Simulation summary

bcc vanadium metal; revPBE; unit cell volume (2 atoms): 27.38 Å³
ZrNb2TaSi8 (C222, No. 21); PET-OMAD-S (machine-learned potential); unit cell volume (24 atoms): 355.3 Å³
cinnabar mercury(II) telluride; DFT-PBE; unit cell volume (Z = 3): 204.7 Å³; volume per atom: 34.11 Å³
Ba2AgCuP2 (P-6m2); HISS; unit cell volume: 149.2 Å³; number of atoms in the cell: 6
ScPd2Cd (Fm-3m, No. 225); MS1; unit cell volume (Z = 4): 275.7 Å³
CO2 (Pa-3); r2SCAN+D3(BJ); unit cell volume (12 atoms): 166.0 Å³; volume per atom: 13.84 Å³
PbGe2Se2Te (P3m1, No. 156); MACE-MPA-0 (machine-learned potential); unit cell volume: 162.4 Å³; number of formula units Z: 1; volume per atom: 27.07 Å³
NaAg3Cl4 (Pm-3m, No. 221); DFT-PBEsol; unit cell volume (8 atoms): 163.5 Å³
SbAsSe (P4/nmm, No. 129); DFT-PBEsol; unit cell volume: 134.5 Å³; number of formula units Z: 2
YCI (C2/m, No. 12); r2SCAN+D4; unit cell volume (Z = 4): 298.7 Å³; volume per atom: 24.89 Å³
Lu2Pd5B4 (Fmmm, No. 69); SOGGA11; unit cell volume (Z = 4): 613.6 Å³; volume per atom: 13.95 Å³
IrRh3Al4 (Im-3m, No. 229); PET-OMAD-S (machine-learned potential); unit cell volume (Z = 2): 210.6 Å³